DFT results

DFT (r2SCAN) run on orthorhombic Yb3Cu6Sn5 (No. 71) finished: lightness (L*) = 79, CIELAB a* (+ red, − green) = -1, b* (CIELAB color) = 4, colour coordinate C* (CIELAB) = 4
hybrid DFT (HSE06) run on monoclinic Mg2BN2Br (No. 15) finished: calculated direct gap Eg^dir = 5.09 eV, calculated energy gap including spin-orbit interaction = 4.61 eV
r2SCAN shifted to the HSE06 gap run on Rb2UO2Cl4·2H2O (P-1) finished: RI (long-wavelength limit) = 1.63, high-frequency relative permittivity = 2.66, real part of the complex refractive index at 589 nm = 1.66, long-wavelength Δn = 0.018, optical birefringence at 589 nm = 0.029, Abbe number = 34
r2SCAN+rVV10 run on TaPtTe5 (Cmcm) finished: barrier height for layer gliding = 2.97 meV/Å^2, interlayer sliding barrier (at the harder gap if there are two) = 2.97 meV/Å^2
DFT (r2SCAN) run on monoclinic CsSeO2Cl (No. 11) finished: r2SCAN band gap without spin-orbit coupling = 2.48 eV
MACE-MPA-0 (machine-learned potential) run on monoclinic NiCuAg3 (No. 8), external pressure of 4 GPa finished: softest optical mode frequency at q = 0 (negative if unstable) = 99.60 cm-1
DFT (r2SCAN) run on rhombohedral Mg2AlTi3S8 (No. 166) finished: net spin moment = 0.21 μB per atom
DFT (r2SCAN) run on triclinic Ta2NiGe (No. 2) finished: ε″ (interband, 0.5 eV) = 67, ε″ (interband, 0.75 eV) = 43, ε″ (interband, 1 eV) = 39, ε″ (interband, 1.25 eV) = 32, ε″ (interband, 1.5 eV) = 23, ε″ (interband, 2 eV) = 21
DFT (r2SCAN) run on tetragonal W8Mn (No. 139) finished: logarithmic volume derivative of the magnetic moment = 2.41, bulk modulus of elasticity = 284 GPa
DFT (r2SCAN) run on trigonal Zr6CO2 (11-21) (No. 162) finished: vacuum work function = 3.50 eV
DFT (r2SCAN) run on trigonal SrMgAu2Ga2 (10-10) (No. 164), top layer AuGa, then AuGa finished: vacuum work function = 4.37 eV
hybrid DFT (HSE06) run on ScZr2TaC4 (P2/m) finished: calculated band gap Eg = 0.00 eV